Computed values

[DFT-HSE06] zircon-type YCrO4 (remark: in its own antiferromagnetic order): total magnetic moment = 0.00 μB/formula unit
[DFT-PBEsol] LiNiGaCl6 (P-31c) (remark: not the ground state): total spin moment per formula unit = 2.00 μB
[DFT-r2SCAN] Ta3WNi2N (P4mm) (remark: the magnetic order is undecided): net moment = 0.00 μB/formula unit
[DFT-r2SCAN] Y17MnGa5HfO36 (Cm) (remark: the magnetic order is undecided): magnetic moment per formula unit = 5.00 μB
[SCAN] WVS4 (P-6m2) (remark: another spin order may be lower): net moment per formula unit = 0.94 μB
[DFT-PBEsol] FeGa2Te4 (P-42m) (remark: not the ground state): total magnetic moment per formula unit = 3.89 μB
[DFT-PBEsol] Fe2GaC (P63/mmc) (remark: not the ground state): magnetic moment = 1.49 μB/formula unit
[DFT-r2SCAN] Ag8AuSc7(SeO4)16 (C2/m): net moment = 0.00 μB/formula unit